Calculations on SrLa<sub>5</sub>In<sub>3</sub> [P-62m] with r²SCAN yield a magnetic moment of 1.96 μB per formula unit. Calculations on Li<sub>4</sub>NpO<sub>5</sub> [I4/m] with PBEsol+U (remark: other calculations of this phase find no net moment) yield a total spin moment of 1.0 μB/formula unit. With r²SCAN, we obtain for Sr2MnZnO2Se2 [Cm] a magnetic moment per formula unit of 0.00 μB. With r²SCAN, we obtain for V2Co3Pt4 [C2/m] a total magnetic moment of 4.13 μB per formula unit.